V3Ir2Pt [P4/mmm] / DFT (r2SCAN) / elastic modulus c$_{11}$: 504 GPa / elastic modulus c$_{12}$: 85.3 GPa / elastic modulus c$_{13}$: 196 GPa / elastic modulus c$_{33}$: 435 GPa / elastic modulus c$_{44}$: 157 GPa / elastic modulus c$_{66}$: 67.0 GPa
NdTlP$_{2}$S$_{7}$ [P2$_{1}$/c] / r2SCAN+rVV10 / bulk elastic modulus: 30 GPa